Calculated properties

cubic perovskite CsHgF₃ (Pm3̄m) / PBEsol+D3(BJ) / conventional cell volume 91.11 Å³ / number of atoms in the cell 5
Rh₂Pt₄In₅Sn₃ (Pm) / HISS / unit cell volume (14 atoms) 286.5 Å³
Ni₃Cu₃Sn₂ (Pmmm) / hybrid DFT (HSE06) / volume of the unit cell (8 atoms) 106.7 Å³
Cs2CeIn2As4 (C2/m) / r2SCAN+rVV10 / cell volume (Z = 2) 572.2 Å³ / volume per atom 31.79 Å³
NaCoNi2O6 (C2/m) / DFT (PBEsol) / volume of the unit cell (20 atoms) 226.4 Å³ / volume per atom 11.32 Å³
Nb₈Cu (I4/mmm) / hybrid DFT (HSE06) / cell volume (18 atoms) 310.9 Å³
NiPd4Cu3 (Im-3m) / DFT (r2SCAN) / volume of the conventional unit cell 210.6 Å³ / number of formula units Z 2 / volume per atom 13.16 Å³
KBaTi₂O₆ (Pmm2) / OFR2 / cell volume V 123.9 Å³ / number of atoms in the cell 10 / volume per atom 12.39 Å³
Heusler VFe₂Al / DFT (PBEsol) / conventional cell volume (16 atoms) 179.2 Å³ / volume per atom 11.20 Å³
BaPb₂(CO₃)₂F₂ (R3̄m) / r2SCAN+rVV10 / volume of the unit cell (hexagonal axes, Z = 3) 532.0 Å³
SiSe2 (P63/mmc) / rev-vdW-DF2 / volume of the conventional unit cell 122.6 Å³ / number of atoms in the cell 6
YFBr₂ (Immm) / r2SCAN+rVV10 / cell volume (Z = 2) 225.6 Å³ / volume per atom 28.21 Å³
Al8P5Sb3 (Amm2) / DFT (r2SCAN) / unit cell volume (32 atoms) 754.0 Å³ / volume per atom 23.56 Å³
B2 YMg / DFT (r2SCAN) / cell volume V (Z = 1) 55.48 Å³ / volume per atom 27.74 Å³
NaRbSe (P4/nmm) / PET-OMat-S (machine-learned potential) / unit-cell volume (Z = 2) 215.2 Å³ / volume per atom 35.86 Å³
ordered Mg₀.₅Zn₀.₅Te (Pm) / DFT (PBEsol) / conventional cell volume (16 atoms) 490.0 Å³
YNi₃Zn₂ (P6/mmm) / DFT (r2SCAN) / unit cell volume (6 atoms) 86.21 Å³ / volume per atom 14.37 Å³
Mg₂CdHgSe₄ (P3m1) / hybrid DFT (HSE06) / volume of the unit cell 222.6 Å³ / number of formula units Z 1
Ba₃SnTi₂O₉ (Cmmm) / LDA+U / unit cell volume 388.5 Å³ / number of formula units Z 2
InScCu₂O₂Te₂ (P4mm) / DFT (PBEsol) / volume of the conventional unit cell 138.7 Å³ / number of formula units Z 1
SrSc₂HfO₆ (P4/mmm) / DFT (PBEsol) / unit-cell volume 124.0 Å³ / number of atoms in the cell 10 / volume per atom 12.40 Å³
Sc₂InYN₄ (P2/m) / DFT (PBEsol) / conventional cell volume 98.41 Å³ / number of atoms in the cell 8 / volume per atom 12.30 Å³
quartz (silicon dioxide) (P3₂21) / BKS (force field) / unit cell volume 114.5 Å³ / number of atoms in the cell 9
FrLiNd2O4 (Cmcm) / DFT (r2SCAN) / unit cell volume (32 atoms) 551.4 Å³